Simulation summary

Compound & Space group & Method & Result & expt. \\
\hline
NaMg₂GaS₄ & I4̄2m & r2SCAN & convex hull distance ΔE_hull 32 meV/atom; E_coh per atom 3.77 eV atom⁻¹; calculated density 2.45 g/cm³ & - \\
TlCdVCl₆ & C2/c & r²SCAN+U+rVV10 & convex hull distance ΔE_hull 36 meV/atom; calculated density 3.85 g/cm³; formation energy with SOC -1.337 eV atom⁻¹ & - \\
Na₂CrO₄ & Cmcm & r2SCAN & convex hull distance ΔE_hull 0.0 meV/atom; E_coh per atom 4.49 eV atom⁻¹; calculated density 2.84 g/cm³ & cohesive energy = 2950.1 kJ/mol (298 K), density = 2.723 g/cm³ (given as specific gravity) \\
NaLaScSbO₆ & Pc & r2SCAN & convex hull distance ΔE_hull 3 meV/atom; E_coh per atom 5.69 eV atom⁻¹; calculated density 5.60 g/cm³; formation energy with SOC -2.822 eV atom⁻¹ & - \\